DFT results

Nb4Pt (C2/m) by GGA-PBEsol => unit cell volume 167.7 Å³, number of atoms in the cell 10, volume per atom 16.77 Å³
Sc6In5Sn (Immm) by r²SCAN => conventional cell volume 535.0 Å³, number of formula units Z 2, volume per atom 22.29 Å³
NaCeP2Se6 (P21/c) by revPBE => unit-cell volume 1130 Å³, number of formula units Z 4
BaAuCu2 (R-3m) by PET-OMat-S (machine-learned potential) => cell volume (hexagonal axes, 12 atoms) 284.7 Å³, volume per atom 23.73 Å³
AlB2-type zirconium boride by GGA-PBEsol => unit-cell volume (Z = 1) 30.23 Å³
Sr2FeO2F2 (I4/mmm) by r2SCAN+rVV10 => conventional cell volume (14 atoms) 203.3 Å³, volume per atom 14.52 Å³
SrCdZn2In (Imm2) by r²SCAN => unit cell volume 236.3 Å³, number of atoms in the cell 10
Sr4Sn3Si (Pmm2) by r²SCAN => volume of the conventional unit cell 265.3 Å³, number of formula units Z 1